rhombohedral Bi<sub>3</sub>CmO<sub>6</sub> (No. 146) / r²SCAN / shortest Bi–O distance 2.18 angstrom / Cm–O nearest-neighbor distance 2.33 angstrom
orthorhombic Pu2ScLiO8 (#65) / r2SCAN+U / shortest Pu–O distance 1.91 angstrom / shortest Sc–O distance 2.04 angstrom / shortest Li–O distance 2.10 angstrom
cubic Fr<sub>2</sub>AgAlCl<sub>6</sub> (No. 225) / r2SCAN+rVV10 / shortest Al–Cl distance 2.35 angstrom / shortest Ag–Cl distance 2.76 angstrom / shortest Fr–Cl distance 3.62 angstrom
orthorhombic Ag<sub>3</sub>TeS<sub>4</sub> (No. 31) / r2SCAN+rVV10 / shortest Te–S distance 2.40 angstrom / shortest Ag–S distance 2.46 angstrom
monoclinic Ge<sub>3</sub>AsP<sub>2</sub> (No. 12) / r2SCAN+rVV10 / shortest Ge–P distance 2.34 angstrom / shortest Ge–As distance 2.44 angstrom
tetragonal NbV<sub>2</sub>Sb (No. 131) / r²SCAN / nearest-neighbour V–V distance 2.48 angstrom / nearest-neighbour Nb–Nb distance 2.57 angstrom / shortest V–Sb distance 2.82 angstrom
tetragonal CoNi<sub>5</sub>Pt<sub>2</sub> (No. 139) / r²SCAN / shortest Co–Ni distance 2.44 angstrom / nearest-neighbour Ni–Ni distance 2.44 angstrom / shortest Ni–Pt distance 2.63 angstrom
monoclinic ordered Hf<sub>0.25</sub>Zr<sub>0.5</sub>Ti<sub>0.25</sub>N (No. 10) / r²SCAN / shortest Ti–N distance 2.20 angstrom / shortest Hf–N distance 2.22 angstrom / shortest Zr–N distance 2.27 angstrom